Calculated properties

HfTiO4 (C2/m) by DFT (PBEsol) -> volume of the conventional unit cell (24 atoms) 301.0 Å³
PtAu5Ag4 (P4/mmm) by DFT (PBEsol) -> volume of the conventional unit cell 166.0 Å³, number of atoms in the cell 10
Ta2V (Cmcm) by r2SCAN meta-GGA -> volume of the conventional unit cell (24 atoms) 401.3 Å³
Mg4Pd6SnPb (C2/m) by HSE06 hybrid DFT -> volume of the conventional unit cell (Z = 2) 402.9 Å³, volume per atom 16.79 Å³
FeCo2Si (P4/mmm) by SevenNet-0 (machine-learned potential) (remark: doubtful: it relaxed to a cell whose proportions differ from the given one's by over 8%) -> volume of the conventional unit cell (4 atoms) 43.33 Å³
VPt2SSe5 (Cm) by rVV10 -> volume of the conventional unit cell (Z = 2) 386.6 Å³
Ba3PbZr2O9 (P-3m1) by HSE06 hybrid DFT -> volume of the conventional unit cell (Z = 1) 224.4 Å³
wurtzite InN (P63mc) by PET-OMAD-S+D3(BJ) (machine-learned potential) -> volume of the conventional unit cell (Z = 2) 60.91 Å³
Ba3In2Zn (P4/mmm) by HSE06 hybrid DFT -> volume of the conventional unit cell (Z = 1) 227.3 Å³
Li12SbAs3 (Pm-3m) by HSE06 hybrid DFT -> volume of the conventional unit cell 238.7 Å³, number of formula units Z 1, volume per atom 14.92 Å³
ZrTiO4 (Pmmm) by DFT (PBEsol) -> volume of the conventional unit cell (12 atoms) 139.2 Å³, volume per atom 11.60 Å³
PbSn2ZnSe4 (Pmm2) by DFT (PBEsol) -> volume of the conventional unit cell (Z = 1) 202.3 Å³